DFT results

r²SCAN with HSE06 band edges predicts that C on the O site (C_O) in 2H-barium nickel trioxide (under the most favorable growth conditions for the defect) (remark: further charges may be stable) has an E_form at the VBM (q = +2) of 4.49 eV and an E_form at the VBM (q = +1) of 3.53 eV.
DFT (r2SCAN) predicts that AgBiFe2O8 (111) (space group P1, triclinic) (outermost layer a half-occupied layer of O, subsurface O, from the bulk band edges) has a surface electron affinity of 5.80 eV.
DFT (r2SCAN) gives Au6InSr12 (space group Im-3, cubic) a 5d orbital population per Au atom (occupied states) of 9.9, an occupied Au 5d band centre relative to EF of -4.76 eV, a 5s orbital population per In atom (occupied states) of 1.7, an occupied In 5s band centre relative to EF of -4.80 eV, a 5p orbital population per In atom (occupied states) of 3.6 and an occupied In 5p band centre relative to EF of -0.80 eV.
DFT (r2SCAN) gives Ni2CuAl2 (space group C2/c) a 3d orbital population per Ni atom (occupied states) of 8.9, an occupied Ni 3d band centre relative to EF of -2.02 eV, a 3d orbital population per Cu atom (occupied states) of 9.7, an occupied Cu 3d band centre relative to EF of -3.71 eV, a 3p orbital population per Al atom (occupied states) of 2.5 and an occupied Al 3p band centre relative to EF of -4.33 eV.
hybrid DFT (HSE06) predicts that Ba4Ir3O10 (space group P2_1/c, monoclinic) has a calculated Eg^dir of 0.74 eV.
r²SCAN with HSE06 band edges predicts that interstitial O in RbNdMo2O8 (space group Pbcn) has a number of unpaired electrons per defect of charge +2 of 2, a number of unpaired electrons per defect of charge +1 of 1, a number of unpaired electrons per defect of charge 0 of 0.00 and a number of unpaired electrons per defect of charge -2 of 0.00.
r²SCAN+SOC predicts that CuGeInSe4 (space group I-4, tetragonal) (remark: The undoped crystal's own electrons and holes change the coefficient by 10 μV/K or more up to 10¹⁸ per cm³ at 900 K, and the second set's often at heavier doping and lower temperature too. Those values hang on the gap, and on giving electrons and holes the same relaxation time. r2SCAN usually makes a gap too narrow. HSE06 gives these bands a gap of 1.64 eV) has an intrinsic a-axis conductivity normalised by the relaxation time τ at 600 K of 0.00028 ×10¹⁸ per Ω m s, an intrinsic a-axis conductivity normalised by the relaxation time τ at 900 K of 0.015 ×10¹⁸ per Ω m s, an intrinsic c-axis conductivity normalised by the relaxation time τ at 600 K of 0.00016 ×10¹⁸ per Ω m s and an intrinsic c-axis conductivity normalised by the relaxation time τ at 900 K of 0.0086 ×10¹⁸ per Ω m s.
optB88-vdW gives V3GaC (space group Cmcm) (at 3 GPa) a mean density of states in a window of roughly ±0.2 eV centred on EF of 0.619 states/eV per atom.
DFT (r2SCAN) predicts that O4RhSb (space group Imma, orthorhombic) has a me* (DOS) of 0.84 m0, a 300 K effective density of conduction-band states NC of 1.9e+19 per cm³, an energy difference between the first and second conduction bands of 0.59 eV, an effective mass of holes of 4.4 m0, a hole density-of-states effective mass of 15 m0 and an effective valence band density of states (300 K) of 1.5e+21 per cm³.
r²SCAN+rVV10 predicts that Br2CsHgNO3 (space group P6_3/mmc, hexagonal) has a me* of 1.16 m0.
DFT-PBEsol gives Pt2Pd2Hg (space group Immm) a bulk modulus B of 208 GPa.
PET-OMAD-S+D3(BJ) (machine-learned potential) gives As4Hf4IrRh3 (space group P-43m, cubic) an E_form of -0.93 eV per atom.